Calculated properties

With r2SCAN, we obtain for Mg3Zr5 in Pmm2 a unit cell volume (Z = 1) of 183.9 Å³. Calculations on Mn5Fe3N2 in I4/mmm with MACE-MPA-0 (machine-learned potential) yield a unit cell volume (20 atoms) of 207.3 Å³. Calculations on Tl2CrHf2S6 in C2/m with r2SCAN yield a unit cell volume (Z = 2) of 535.9 Å³ and a volume per atom of 24.36 Å³. With r2SCAN, we obtain for ScTa2N3 in P6_3/mmc a unit cell volume of 128.6 Å³ and a number of formula units Z of 2. With PBE, we obtain for ordered Ta0.25Nb0.75P in C2 a unit cell volume (16 atoms) of 255.5 Å³ and a volume per atom of 15.97 Å³. With BEEF-vdW, we obtain for Sc2RuNi in P4/mmm a unit cell volume (Z = 1) of 65.38 Å³. With LDA, we obtain for ScAg4 in I4/m a unit cell volume (Z = 2) of 165.9 Å³ and a volume per atom of 16.59 Å³. With PBE, we obtain for Sn5Si in P3m1 a unit cell volume (Z = 1) of 205.4 Å³ and a volume per atom of 34.23 Å³. Calculations on HfSn3Zr4P2 in Fmmm with HSE06 yield a unit cell volume of 971.0 Å³ and a number of formula units Z of 4. With PBEsol, we obtain for NbPtSi in Pnma a unit cell volume of 179.7 Å³, a number of atoms in the cell of 12 and a volume per atom of 14.98 Å³. With r2SCAN, we obtain for Ti5Pt2B8 in Pmmm a unit cell volume (Z = 2) of 297.9 Å³ and a volume per atom of 9.930 Å³. Calculations on Ca2Pd6Zn9 in P6/mmm with r2SCAN yield a unit cell volume (17 atoms) of 306.5 Å³. With r2SCAN, we obtain for AlB2-type HfB2 in P6/mmm a unit cell volume of 29.64 Å³ and a number of formula units Z of 1. Calculations on K2BaBiH in P4/mmm with r2SCAN yield a unit cell volume (5 atoms) of 162.5 Å³. Calculations on ordered MoS0.5Se1.5 in P-3m1 with LDA yield a unit cell volume of 227.7 Å³ and a number of atoms in the cell of 12. With PBEsol, we obtain for La2ScAlO6 in R-3 a unit cell volume (hexagonal axes, 30 atoms) of 356.6 Å³. Calculations on Nb2MnFeRuSi in P2_1/m with r2SCAN yield a unit cell volume (Z = 2) of 169.7 Å³ and a volume per atom of 14.14 Å³. With r2SCAN, we obtain for MnPd7Ge2 in I4/mmm a unit cell volume (Z = 2) of 315.8 Å³. Calculations on beta-cristobalite SiO2 in I-42d with HSE06 yield a unit cell volume (Z = 4) of 184.4 Å³. With r2SCAN, we obtain for K2Ca3Si3O10 in C2/c a unit cell volume of 948.2 Å³ and a number of formula units Z of 4. Calculations on chalcopyrite ZnGeAs2 in I-42d with r2SCAN+D4 yield a unit cell volume (16 atoms) of 356.3 Å³. With r2SCANh, we obtain for YTiTaO6 in P3 a unit cell volume of 111.2 Å³, a number of formula units Z of 1 and a volume per atom of 12.36 Å³. Calculations on TiZn4 in R-3m with r2SCAN yield a unit cell volume (hexagonal axes, Z = 3) of 220.2 Å³. With r2SCAN, we obtain for NbRhAl2 in P4/mmm a unit cell volume of 59.64 Å³ and a number of atoms in the cell of 4. With r2SCAN, we obtain for VW8In in R3m a unit cell volume (hexagonal axes, Z = 3) of 481.5 Å³. With r2SCAN, we obtain for RbTiO3 in C2/m a unit cell volume of 319.4 Å³, a number of formula units Z of 4 and a volume per atom of 15.97 Å³. Calculations on SnPbPCl in P2/m with PBE yield a unit cell volume (8 atoms) of 221.2 Å³ and a volume per atom of 27.65 Å³. With r2SCAN, we obtain for LaCuZnP2 in P2/m a unit cell volume (Z = 2) of 192.7 Å³ and a volume per atom of 19.27 Å³. With r2SCAN+D3(BJ)-ATM+SOC, we obtain for NaAgC2 in P-6m2 a unit cell volume (4 atoms) of 85.32 Å³ and a volume per atom of 21.33 Å³. With r2SCAN, we obtain for Sr2CaPd3Si6 in C2/m a unit cell volume of 486.7 Å³, a number of formula units Z of 2 and a volume per atom of 20.28 Å³. Calculations on MgTiO3 in I4/mcm with rigid-ion Morse (force field) yield a unit cell volume (20 atoms) of 211.9 Å³. Calculations on ordered W0.5Mo0.5Ge in P-6m2 with PBEsol yield a unit cell volume of 62.23 Å³ and a number of atoms in the cell of 4.